formula  space group  theory  remark  result  lab value
AmKBr<sub>3</sub>  Cmcm, #63  r2SCAN+rVV10  -  energy above hull 35 meV/atom; cohesive energy 3.62 eV/atom; density 5.15 g/cm³; formation energy with spin-orbit coupling -1.977 eV/atom  -
GaInZnTe<sub>2</sub>S<sub>2</sub>  P1, #1  r2SCAN+rVV10  -  energy above hull 61 meV/atom; cohesive energy 3.27 eV/atom; density 4.98 g/cm³; formation energy with spin-orbit coupling -0.618 eV/atom  -
Cu3TiO4  P2/m  r2SCAN+U  -  energy above hull 57 meV/atom; density 5.47 g/cm³  -
KUI2Br8  P-1  r2SCAN+rVV10  -  energy above hull 42 meV/atom; cohesive energy 2.84 eV/atom; density 4.06 g/cm³; formation energy with spin-orbit coupling -1.048 eV/atom  -
Zr<sub>6</sub>Ba<sub>2</sub>BBr<sub>17</sub>  I4/m, #87  r2SCAN+rVV10  -  energy above hull 0.0 meV/atom; cohesive energy 4.59 eV/atom; density 4.89 g/cm³  -
Cu<sub>2</sub>(NO<sub>3</sub>)<sub>4</sub>·5H<sub>2</sub>O  C2/c, #15  r2SCAN+U+rVV10  -  energy above hull 0.0 meV/atom; density 2.57 g/cm³  Cu(NO3)2(H2O)2.5 (alloy, C2/c): density 2.38 g/cm³ (single crystal, X-ray density, X-ray diffraction)
La2NpPuN6  P21/c  r²SCAN  -  energy above hull 13 meV/atom; cohesive energy 5.85 eV/atom; density 9.31 g/cm³; formation energy with spin-orbit coupling -1.494 eV/atom  -
Li<sub>3</sub>K<sub>3</sub>As<sub>2</sub>  R-3m, #166  r2SCAN+rVV10  -  energy above hull 37 meV/atom; cohesive energy 2.33 eV/atom; density 2.14 g/cm³  -
FeBaSi<sub>4</sub>O<sub>10</sub>  P4/ncc, #130  r2SCAN+U  -  energy above hull 0.0 meV/atom; density 3.35 g/cm³  density 3.402 g/cm³ (gillespite)
H2TeO4  Pc  r2SCAN+rVV10  -  energy above hull 7 meV/atom; cohesive energy 3.70 eV/atom; density 4.83 g/cm³; formation energy with spin-orbit coupling -1.035 eV/atom  -
Tl<sub>5</sub>SbO<sub>5</sub>  Cmc2<sub>1</sub>, #36  r²SCAN  -  energy above hull 0.0 meV/atom; cohesive energy 3.51 eV/atom; density 9.07 g/cm³; formation energy with spin-orbit coupling -0.978 eV/atom  -
C<sub>6</sub>H<sub>22</sub>N<sub>4</sub>OS<sub>3</sub>Sn  P-1, #2  r2SCAN+rVV10  -  energy above hull 76 meV/atom; cohesive energy 3.88 eV/atom; density 1.80 g/cm³; formation energy with spin-orbit coupling -0.300 eV/atom  -
Pr<sub>5</sub>As<sub>2</sub>O<sub>10</sub>Cl  C2/m, #12  r²SCAN  4f levels left out  energy above hull 0.0 meV/atom; density 5.90 g/cm³  -
TiSe2O5  C2/c  r2SCAN+U+rVV10  -  energy above hull 69 meV/atom; density 4.28 g/cm³  -
ScLaO<sub>2</sub>S  P4mm, #99  r²SCAN  -  energy above hull 29 meV/atom; cohesive energy 6.72 eV/atom; density 4.48 g/cm³  -
Li3FeSiO5  Pna21  r2SCAN+U  -  energy above hull 4 meV/atom; density 2.99 g/cm³  -
GaMgKF<sub>6</sub>  Imma, #74  r²SCAN  -  energy above hull 19 meV/atom; cohesive energy 4.46 eV/atom; density 3.15 g/cm³  -
Ca(SCN)<sub>2</sub>·2H<sub>2</sub>O  Pnma, #62  r2SCAN+rVV10  -  energy above hull 145 meV/atom; cohesive energy 4.52 eV/atom; density 1.81 g/cm³  -
Ruddlesden–Popper Ti<sub>3</sub>La<sub>2</sub>Na<sub>2</sub>O<sub>10</sub>  -  r²SCAN  -  energy above hull 6 meV/atom; cohesive energy 6.38 eV/atom; density 4.94 g/cm³  -
WK<sub>3</sub>O<sub>3</sub>F<sub>3</sub>  R3, #146  r²SCAN  -  energy above hull 0.0 meV/atom; cohesive energy 4.93 eV/atom; density 3.95 g/cm³; formation energy with spin-orbit coupling -2.754 eV/atom  -
MoNaSiO<sub>5</sub>  C2/c, #15  r2SCAN+U  -  energy above hull 44 meV/atom; density 3.96 g/cm³  -
Ca<sub>2</sub>Na<sub>4</sub>SiP<sub>4</sub>  Cc, #9  r²SCAN  -  energy above hull 0.0 meV/atom; cohesive energy 3.27 eV/atom; density 2.15 g/cm³  -
SnAu<sub>2</sub>Cs<sub>2</sub>S<sub>4</sub>  Fddd, #70  r2SCAN+rVV10  -  energy above hull 0.0 meV/atom; cohesive energy 3.61 eV/atom; density 5.66 g/cm³; formation energy with spin-orbit coupling -0.828 eV/atom  -
PaInTlCl<sub>6</sub>  P-31c, #163  r2SCAN+rVV10  -  energy above hull 36 meV/atom; cohesive energy 3.94 eV/atom; density 4.16 g/cm³; formation energy with spin-orbit coupling -1.724 eV/atom  -